| Compound | Symmetry | System | Method | Average lattice thermal conductivity at 300 K [W/(m·K)] | Lattice contribution to the thermal conductivity normal to the c axis at 300 K [W/(m·K)] | Lattice thermal conductivity κL along c at 300 K [W/(m·K)] | Orientation-averaged phonon thermal conductivity at 300 K for isotopically pure material [W/(m·K)] |
|---|---|---|---|---|---|---|---|
| trigonal Li2ZrF6 | - | - | PET-MAD-S 1.6+D3(BJ) (machine-learned potential) | 4.179 | 3.857 | 4.825 | 4.200 |
| SrS2 | I4/mcm | at 3 GPa | PET-MAD-S 1.6 (machine-learned potential) | 7.146 | 7.252 | 6.936 | 7.198 |
| Ga1 In1 P2 | R3m | - | PET-OMAD-S (machine-learned potential) | 26.72 | 29.18 | 21.79 | 27.30 |
| wurtzite BeSe | P63mc | - | PET-MAD-S 1.6+D3(BJ) (machine-learned potential) | 82.63 | 83.16 | 81.58 | 181.2 |
| Ga2 Mg1 N4 Si1 | I-42m | - | PET-MAD-S 1.6 (machine-learned potential) | 81.63 | 84.58 | 75.71 | 87.54 |
| S1 Se1 Zn2 | P3m1 | - | PET-OMat-S+D3(BJ) (machine-learned potential) | 16.31 | 17.15 | 14.63 | 17.02 |
| F1 La1 S1 | P63/mmc | - | PET-MAD-S 1.6 (machine-learned potential) | 3.492 | 3.853 | 2.770 | 3.495 |
| Mg1 Te1 | R3m | at 1 gigapascals | PET-OMat-S (machine-learned potential) | 8.047 | 8.091 | 7.958 | 8.271 |